HSE06 run on Ca8La8Co7PdNb8O48 (P1) finished: unit cell volume (Z = 1) = 996.8 Å³
vdW-DF-C09 run on indium(III) phosphide (P4/mmm) finished: unit cell volume (Z = 1) = 43.44 Å³, volume per atom = 21.72 Å³
r2SCAN run on Rb (Im-3m) finished: unit cell volume (2 atoms) = 189.6 Å³, volume per atom = 94.78 Å³
PET-OMat-S (machine-learned potential) run on LaIrSi (lanthanum iridium silicide) (P4/nmm) finished: unit cell volume = 129.9 Å³, number of atoms in the cell = 6
r²SCAN+rVV10 run on K2CaZr(C2O4)4·8H2O (I-4) finished: unit-cell volume = 1104 Å³, number of formula units Z = 2
HSEsol run on marcasite-type iron diselenide finished: cell volume V = 95.40 Å³, number of formula units Z = 2, volume per atom = 15.90 Å³
PBEsol run on Tl2PbSnF6 (thallium lead tin fluoride) (P4/mmm) finished: volume of the conventional unit cell = 206.1 Å³, number of formula units Z = 1
BKS (force field) run on silicon dioxide (P1) finished: volume of the unit cell (12 atoms) = 211.7 Å³, volume per atom = 17.64 Å³
r2SCAN run on Y-Mn-Ga compound Y3MnGa3 (C2/m) finished: cell volume V = 629.7 Å³, number of atoms in the cell = 28
PBE run on Ga4PAs2Sb (P-42m) finished: conventional cell volume (8 atoms) = 195.9 Å³
MACE-MPA-0 (machine-learned potential) run on Ba3V2O8 (R-3m) finished: cell volume V (hexagonal axes, Z = 3) = 650.8 Å³
r²SCAN+rVV10 run on indium oxybromide (Pmmn) finished: unit cell volume = 127.4 Å³, number of atoms in the cell = 6, volume per atom = 21.24 Å³